First-principles data

When electrons in K2CuVS4 (Fddd) is calculated with HSE06 with spin–orbit coupling, the Seebeck coefficient at 300 K (doping 1e+18 per cm³) is -677 μV/K, the Seebeck coefficient at 300 K (doping 1e+19 per cm³) is -479 μV/K, the Seebeck coefficient at 300 K (doping 1e+20 per cm³) is -284 μV/K and the Seebeck coefficient at 300 K (doping 1e+21 per cm³) is -101 μV/K.
When CB electrons in monoclinic Sr₂Sc₂O₅ (C2/m, No. 12) is calculated with HSE06 with spin–orbit coupling, the Seebeck coefficient at 300 K (doping 1e+18 per cm³) is -556 μV/K, the Seebeck coefficient at 300 K (doping 1e+19 per cm³) is -359 μV/K, the Seebeck coefficient at 300 K (doping 1e+20 per cm³) is -175 μV/K and the Seebeck coefficient at 300 K (doping 1e+21 per cm³) is -49 μV/K.
We ran r2SCAN with spin–orbit coupling on p-type conduction in orthorhombic stannous sulfide (Pnma, No. 62) (remark: The undoped crystal's own electrons and holes change the coefficient by 10 μV/K or more up to 10¹⁸ per cm³ at 600 K and up to 10¹⁹ at 900 K, and the second set's often at heavier doping and lower temperature too. Those values hang on the gap, and on giving electrons and holes the same relaxation time. r2SCAN usually makes a gap too narrow. HSE06 gives these bands a gap of 0.66 eV) and found that its Seebeck coefficient at 300 K (doping 1e+18 per cm³) is 405 μV/K, its Seebeck coefficient at 300 K (doping 1e+19 per cm³) is 214 μV/K, its Seebeck coefficient at 300 K (doping 1e+20 per cm³) is 75 μV/K and its Seebeck coefficient at 300 K (doping 1e+21 per cm³) is 17 μV/K.
When holes in MgGa2GeN4 (I-42m) is calculated with r2SCAN with spin–orbit coupling, the Seebeck coefficient at 300 K (doping 1e+18 per cm³) is 643 μV/K, the Seebeck coefficient at 300 K (doping 1e+19 per cm³) is 446 μV/K, the Seebeck coefficient at 300 K (doping 1e+20 per cm³) is 261 μV/K and the Seebeck coefficient at 300 K (doping 1e+21 per cm³) is 108 μV/K.
We ran r2SCAN with spin–orbit coupling on p-type conduction in monoclinic CoGeS (P2₁/c, No. 14) (remark: The undoped crystal's own electrons and holes change the coefficient by 10 μV/K or more up to 10¹⁸ per cm³ at 300 K, up to 10²⁰ at 600 K and up to 10²⁰ at 900 K, and the second set's often at heavier doping and lower temperature too. Those values hang on the gap, and on giving electrons and holes the same relaxation time. r2SCAN usually makes a gap too narrow. HSE06 gives these bands a gap of 0.39 eV) and found that its Seebeck coefficient at 300 K (doping 1e+18 per cm³) is 318 μV/K, its Seebeck coefficient at 300 K (doping 1e+19 per cm³) is 326 μV/K, its Seebeck coefficient at 300 K (doping 1e+20 per cm³) is 160 μV/K and its Seebeck coefficient at 300 K (doping 1e+21 per cm³) is 54 μV/K.
When CB electrons in rucklidgeite (PbBi₂Te₄) is calculated with r2SCAN with spin–orbit coupling (remark: The undoped crystal's own electrons and holes change the coefficient by 10 μV/K or more up to 10¹⁸ per cm³ at 300 K, up to 10¹⁹ at 600 K and up to 10²⁰ at 900 K, and the second set's often at heavier doping and lower temperature too. Those values, of which some even have their sign reversed, hang on the gap, and on giving electrons and holes the same relaxation time. r2SCAN usually makes a gap too narrow. HSE06 gives these bands a gap of 0.11 eV), the Seebeck coefficient at 300 K (doping 1e+18 per cm³) is -72 μV/K, the Seebeck coefficient at 300 K (doping 1e+19 per cm³) is -149 μV/K and the Seebeck coefficient at 300 K (doping 1e+20 per cm³) is -39 μV/K.
We ran HSE06 with spin–orbit coupling on p-type conduction in monoclinic Cu₂Ga₂SeS₃ (C2, No. 5) and found that its Seebeck coefficient at 300 K (doping 1e+18 per cm³) is 488 μV/K, its Seebeck coefficient at 300 K (doping 1e+19 per cm³) is 299 μV/K, its Seebeck coefficient at 300 K (doping 1e+20 per cm³) is 153 μV/K and its Seebeck coefficient at 300 K (doping 1e+21 per cm³) is 69 μV/K.
We ran r2SCAN with spin–orbit coupling on p-type conduction in YAB (yttrium aluminium borate) (remark: The holes are so heavy that they may hop rather than move in bands, which the calculation assumes) and found that its Seebeck coefficient at 300 K (doping 1e+18 per cm³) is 802 μV/K, its Seebeck coefficient at 300 K (doping 1e+19 per cm³) is 604 μV/K, its Seebeck coefficient at 300 K (doping 1e+20 per cm³) is 405 μV/K and its Seebeck coefficient at 300 K (doping 1e+21 per cm³) is 203 μV/K.
When CB electrons in monoclinic Rb₂CO₃ (dirubidium carbonate) (P2₁/c, No. 14) is calculated with HSE06 with spin–orbit coupling, the Seebeck coefficient at 300 K (doping 1e+18 per cm³) is -418 μV/K, the Seebeck coefficient at 300 K (doping 1e+19 per cm³) is -226 μV/K and the Seebeck coefficient at 300 K (doping 1e+20 per cm³) is -75 μV/K.
When holes in SmVO4 (I41/amd) is calculated with r2SCAN with spin–orbit coupling, the Seebeck coefficient at 300 K (doping 1e+18 per cm³) is 761 μV/K, the Seebeck coefficient at 300 K (doping 1e+19 per cm³) is 563 μV/K, the Seebeck coefficient at 300 K (doping 1e+20 per cm³) is 367 μV/K and the Seebeck coefficient at 300 K (doping 1e+21 per cm³) is 184 μV/K.
We ran HSE06 with spin–orbit coupling on electrons in Mg3BiN (Pm-3m) and found that its Seebeck coefficient at 300 K (doping 1e+18 per cm³) is -391 μV/K, its Seebeck coefficient at 300 K (doping 1e+19 per cm³) is -202 μV/K and its Seebeck coefficient at 300 K (doping 1e+20 per cm³) is -64 μV/K.
We ran HSE06 with spin–orbit coupling on CB electrons in cubic double perovskite Ba₂CaMoO₆ and found that its Seebeck coefficient at 300 K (doping 1e+18 per cm³) is -594 μV/K, its Seebeck coefficient at 300 K (doping 1e+19 per cm³) is -397 μV/K, its Seebeck coefficient at 300 K (doping 1e+20 per cm³) is -207 μV/K and its Seebeck coefficient at 300 K (doping 1e+21 per cm³) is -67 μV/K.